Computed values

compound, symmetry, theory, remark, result
MgTiFe4, F-43m, r2SCAN, "metallic, and in good metals electrons carry most of the heat", ratio of bulk modulus to shear modulus 1.82; longitudinal speed of sound 5.53 km/s; shear wave velocity 3.11 km/s; Debye sound velocity vD 3.46 km/s; θD 432 K; minimum phonon thermal conductivity 1.2 W/m-K
rhombohedral V₃Mn₄Ga, #146, PBEsol+DMFT at 600 K with a fixed double counting, -, magnetic-ion contribution to the states at the poorer edge of the DMFT gap (0 if there is no gap or a wide band sets it) 0.00 %